Computed values

According to r²SCAN, GeMnO (space group P1) has a shortest Ge–O distance of 1.89 Å, a shortest Mn–O distance of 1.99 Å and a nearest-neighbour spacing d(Ge–Ge) of 2.65 Å.